Computed values

When BaAl2Si2O8 (P21/c) is measured, the density is 3.34 g/cm³ (paracelsian, X-ray density). At the DFT-r2SCAN level, paracelsian (BaAl2Si2O8) shows an E above hull of 0.0 meV/atom, an atomisation energy per atom of 6.45 eV atom⁻¹ and a theoretical density of 3.33 g cm⁻³. At the DFT-r2SCAN level, HoTi2Ga4 [I4/mmm, no. 139] shows a Ho 5d partial density of states at the Fermi level per eV per Ho atom of 0.44, a Ti 3d partial density of states at the Fermi level per eV per Ti atom of 1.06, a Ga 4s partial density of states at the Fermi level per eV per Ga atom of 0.018 and a Ga 4p partial density of states at the Fermi level per eV per Ga atom of 0.19. At the r2SCAN+rVV10 level, CuTiTeO5 [P212121] shows a theoretical density of 5.54 g cm⁻³, a formation energy with respect to competing phases of 25 meV/atom and an atomisation energy per atom of 5.10 eV atom⁻¹. According to DFT-r2SCAN, Ti6Zn2CN [Fm-3m] has an interband contribution to ε2 at 0.5 eV of 7.3, an interband contribution to ε2 at 0.75 eV of 16, an interband contribution to ε2 at 1 eV of 16, an interband contribution to ε2 at 1.25 eV of 18, an interband contribution to ε2 at 1.5 eV of 21 and an interband contribution to ε2 at 2 eV of 24.